DFT results

barium iron tantalate (space group Fm3̄m, #225) | r2SCAN+U shifted to the HSE06 gap | optical absorption edge at 10 μm⁻¹ (direct transitions only): 3.91 eV | linear absorption coefficient (direct transitions, 589 nm): 0.00 per μm | limiting efficiency of a 0.5-micrometre-thick solar cell based on the direct absorption spectrum: 1.3 %
YBa₃As₃ (space group P2₁/c, #14) | r2SCAN+rVV10 | energy offset between the first and second valence bands: 0.00 eV
Al₃InAs₄ (space group P4̄3m, #215), As vacancy | r2SCAN with HSE06 band edges | free-to-bound emission linewidth at 300 K (hole capture in charge state 0): 0.34 eV
AmK₂F₇ (space group C2/c, #15) | r²SCAN | Am–F nearest-neighbor distance: 2.13 angstrom | K–F nearest-neighbor distance: 2.65 angstrom
CdAg₂SiTe₄ (space group I4̄2m, #121), T = 300 K | r2SCAN+rVV10 | lattice heat conductivity: 0.76 W m⁻¹ K⁻¹ | κL (isotopically pure): 0.77 W m⁻¹ K⁻¹ | lattice thermal conductivity at a grain size of 100 nm: 0.58 W m⁻¹ K⁻¹ | lattice thermal diffusivity αL: 0.60 mm²/s | constant-volume heat capacity: 1.28 MJ/(m³ K) | heat-capacity-weighted anharmonic phonon linewidth as a percentage of frequency: 5.4
NiBi₂/Ge(110) interface | r2SCAN with HSE06 band edges (remark: this method failed its lab check) | Schottky barrier to the conduction band: 0.64 eV | Schottky barrier to the valence band: 0.02 eV
P4₂/mnm MgF₂(100) deposited on Im3̄m Nb(100) | r2SCAN+rVV10 (remark: an idealized interface; this method failed its lab check) | inverse areal capacitance of the interface with ions held fixed: -2.1 m²/F | ΔEOT (frozen ions): -0.7 angstrom
Bi₃AuNi (space group P2₁/m, #11) | r²SCAN | atomic volume: 25.0 A^3/atom
PaPdS₃ (space group P2₁/c, #14) | r²SCAN | mean Bader charge on palladium atoms: 0.25 e | mean Bader charge on protactinium atoms: 2.28 e | mean Bader charge on sulfur atoms: -0.84 e
Au₂Se₄O₁₁ (space group C2/c, #15), Sm-on-Au substitution, direct coordinates 0.25 0.25 0, Wyckoff symbol 4c | DD-RSH-CAM (remark: 4f levels left out) | transition level ε(+/0) measured from the VBM: 0.77 eV | transition level ε(+/0) measured down from the CBM: 3.45 eV
IrAlLaO₆ (space group P3̄1c, #163) | r²SCAN | stiffness coefficient c11: 263 GPa | stiffness coefficient c12: 128 GPa | stiffness coefficient c13: 104 GPa | stiffness coefficient c33: 194 GPa | stiffness coefficient c44: 57.0 GPa | stiffness coefficient c15: 25.3 GPa
Pt₃Ni (space group C2/m, #12) | r²SCAN | ratio of absorption cross-section to particle volume for a small sphere suspended in water at wavelengths of 400 to 700 nm: 12 μm²/μm³ | ratio of absorption cross-section to particle volume for a small sphere suspended in water at wavelengths of 700 to 1350 nm: 2.6 μm²/μm³